Computed values

formula & symmetry & method & remark & result \\
\hline
HfTaO$_{4}$ & P4/mmm, no. 123 & DFT-PBEsol & - & cell volume V (6 atoms) 62.06 Å³ \\
Mg6Ag5 & Immm & DFT-r2SCAN & - & unit-cell volume (22 atoms) 422.8 Å³ \\
Sn$_{2}$SSe & P3m1, no. 156 & DFT-PBEsol & - & volume of the conventional unit cell 105.3 Å³; number of formula units Z 1 \\
A15 Ti3Hg & Pm-3n & CHGNet 0.3.0 (machine-learned potential) & - & unit cell volume (8 atoms) 142.5 Å³ \\
CoCuPt$_{2}$NiAl$_{5}$ & Amm2, no. 38 & SevenNet-0 (machine-learned potential) & doubtful: it relaxed to a cell whose proportions differ from the given one's by over 8% & unit cell volume 271.3 Å³; number of atoms in the cell 20 \\
BaSr$_{3}$Te$_{4}$ & P4/mmm, no. 123 & rev-vdW-DF2 & - & volume of the conventional unit cell (8 atoms) 309.5 Å³ \\
LaAlGe & I4$_{1}$md, no. 109 & DFT-r2SCAN & - & volume of the conventional unit cell (12 atoms) 282.8 Å³ \\
L21 MnPd$_{2}$In & - & DFT-PBEsol & - & cell volume V 250.9 Å³; number of formula units Z 4 \\
defect chalcopyrite HgIn$_{2}$Te$_{4}$ & I$\bar{4}$, no. 82 & r2SCAN+rVV10 & - & unit cell volume (14 atoms) 493.6 Å³ \\
InGaN$_{2}$ & P$\bar{4}$m2, no. 115 & GFN1-xTB (tight binding) & - & conventional cell volume 59.33 Å³; number of atoms in the cell 4 \\
LaYTaNbO$_{8}$ & P2, no. 3 & MACE-MPA-0 (machine-learned potential) & - & conventional cell volume (12 atoms) 161.3 Å³ \\
NaAuS$_{2}$ & Pmmm, no. 47 & DFT-HSE06 & - & unit-cell volume 93.12 Å³; number of atoms in the cell 4; volume per atom 23.28 Å³ \\
Sn5SSeTe3 & I4mm & CHGNet 0.3.0 (machine-learned potential) & - & cell volume 618.9 Å³; number of atoms in the cell 20; volume per atom 30.94 Å³ \\
KCuO & Cmcm & AM05 & - & cell volume 260.0 Å³; number of atoms in the cell 12 \\
Zn$_{2}$SnSiAs$_{4}$ & I$\bar{4}$2m, no. 121 & DFT-PBEsol & - & volume of the unit cell (16 atoms) 368.2 Å³ \\
AlBNAs & P$\bar{6}$m2, no. 187 & DFT (LDA) & - & cell volume 59.33 Å³; number of atoms in the cell 4 \\